Simulation summary

We ran r2SCAN + SOC on CdBeTe2 (Pmn21) and found that its intrinsic σ/τ at 900 K is 9.7e-05 ×10¹⁸ per Ω m s.
We ran HSEsol on hexagonal MgPd5 (P-62m) (fixed RuPd5 cell) and found that its density of states N(E) averaged over approximately EF ± 0.2 eV is 0.709 states/eV per atom.
When monoclinic P2Pd8Te (C2/m) is calculated with r2SCAN, the C46 is -4.4 GPa.
When HgAl2Te3S (P1) is calculated with r2SCAN+rVV10, the me* (DOS) is 0.30 m_0, the effective density of states at the conduction band edge at 300 K is 4.2e+18 cm^-3, the energy separation to the next conduction band is 1.16 eV, the hole mass is 0.94 m_0, the valence band DOS mass is 2.5 m_0 and the Nv at 300 K is 9.8e+19 cm^-3.
We ran HSE06 + SOC on holes in the valence band of monoclinic O6PdV2 (C2/c) and found that its Seebeck coefficient α for a doping density of 1e+18/cm³ at 900 K is 741 μV/K, its Seebeck coefficient α for a doping density of 1e+19/cm³ at 900 K is 542 μV/K, its Seebeck coefficient α for a doping density of 1e+20/cm³ at 900 K is 345 μV/K and its Seebeck coefficient α for a doping density of 1e+21/cm³ at 900 K is 154 μV/K.
When monoclinic Dy2Rb3Se6Sm (C2/m) is calculated with r2SCAN+rVV10 shifted to the HSE06 gap, the refractive index in the long-wavelength limit is 2.27, the optical dielectric constant is 5.15, the real part of the complex refractive index at 589 nm is 2.42, the double refraction at long wavelengths is 0.111, the birefringence at a wavelength of 589 nm is 0.154 and the νd is 11.
When Cu2CoSe3 (Cc) is calculated with HSE06+D3, the mean atomic volume is 20 Å^3/atom.
We ran r2SCAN+rVV10 on Si as a dilute alloying solute in 2H graphite (carbon) (remark: it replaces C) and found that its enthalpy of solution from the pure element is 4.19 eV, its dissolution enthalpy under solute-saturated conditions is 4.84 eV, its relaxation volume ΔV_rel is 8.1 Å³ per solute atom and its vacancy–solute binding energy at the most strongly binding neighbor site is 7.33 eV.
When InGaPSb (R3m) (+1.2% uniaxial strain along [0001]) is calculated with r2SCAN, the density of states N(E) averaged over approximately EF ± 0.2 eV is 0.060 states/eV per atom, the strain energy per atom is 1.296 meV per atom and the uniaxial stress (+ tensile, − compressive) is 1.247 GPa.
When Sr2Rh4PdSn3 (P-4m2) is calculated with r2SCAN, the reflectance at 450 nm is 50 %, the reflectance at 550 nm is 53 %, the reflectance at 633 nm is 52 % and the reflectance at 650 nm is 53 %.
When tetragonal BaCuPSn (P4/nmm) is calculated with r2SCAN+rVV10, the unscreened Drude ħω_p is 5.17 eV, the smallest principal Drude plasma energy ħω_p is 1.14 eV, the lowest plasmon energy ħω_pl is 12.28 eV, the localized surface plasmon resonance quality factor −ε1/ε2 at 633 nm is 0.30 and the percentage of solar radiation absorbed by an opaque slab is 46 %.
We ran HSE06 on triclinic BaRe2O8·H2O (P-1) and found that its calculated smallest valence-to-conduction band separation at the same k-point is 5.66 eV, its calculated SOC-corrected band gap is 5.58 eV and its calculated lowest direct energy gap with spin–orbit effects is 5.64 eV.
When monoclinic MnPd2Te3 (C2/m) is calculated with r2SCAN, the magnetic moment per atom is 0.0 μ_B/atom.
When tetragonal Br5Rb4Tl (I4/m) is calculated with HSE06, the calculated E_gap is 4.6 eV.
We ran HSE06 + SOC on n-type conduction in ilmenite-type calcium metastannate and found that its Seebeck coefficient α for a doping density of 1e+18/cm³ at 600 K is -461 μV/K, its Seebeck coefficient α for a doping density of 1e+19/cm³ at 600 K is -267 μV/K and its Seebeck coefficient α for a doping density of 1e+20/cm³ at 600 K is -102 μV/K.
We ran r2SCAN+rVV10 on Ta(110) on ZrO2(001) (tetragonal zirconia structure) and found that its equilibrium interface separation deq is 1.35 angstrom.